First-principles data

formula & symmetry & system & experiment & theory & remark & surface energy σ [J/m2] \\
\hline
(110) tetragonal TlKI₂ surface & P4/mmm & d_slab = 12.2 Å & - & DFT (PBE) & - & 0.10 \\
(101̄0) hexagonal CoDySi₃ surface & P6̄m2 & without spin polarization & - & DFT (r2SCAN) & - & 1.53 \\
(010) m-ZrO₂ surface & - & d_slab = 7.8 Å & ZrO2 (monoclinic, P21/c): mean surface energy 3.4 J/m² (surface enthalpy, anhydrous surface, averaged over facets, calorimetry on nanoparticles) & DFT (PBE) & doubtful: it includes the strain energy of another functional's geometry & 2.30 \\
(112) tetragonal Th₂Ge₂As surface & I4/mmm & - & - & r²SCAN+rVV10 & - & 1.04 \\
(112̄0) hexagonal FeTe surface & - & d_slab = 4.0 Å & - & DFT (PBEsol) & - & 0.66 \\
(001) fcc Rh surface & - & d_slab = 11.5 Å & - & MACE-MPA-0 (machine-learned potential) & - & 2.38 \\
(010) monoclinic NbTiCN surface & C2/m & d_slab = 7.7 Å & - & DFT (PBEsol) & - & 3.21 \\
(100) tetragonal InNi₂La₂ surface & P4/mbm & d_slab = 3.8 Å & - & MACE-MPA-0 (machine-learned potential) & - & 0.85 \\
(100) orthorhombic MoW₂Si₆ surface & Fmmm & d_slab = 9.1 Å & - & DFT (r2SCAN) & doubtful: it includes the strain energy of another functional's geometry & 2.38 \\
(100) orthorhombic GeSiO₄ surface & Cmmm & d_slab = 15.3 Å & - & rigid-ion Morse (force field) & - & 2.00 \\
(100) monoclinic Ga₂Sc₃N₅ surface & C2/m & d_slab = 10.4 Å & - & DFT-LDA & - & 1.88 \\
CsLaBe4N4 & P4/mbm & (001) surface, another cut & - & r²SCAN+rVV10 & may be polar & 0.96 \\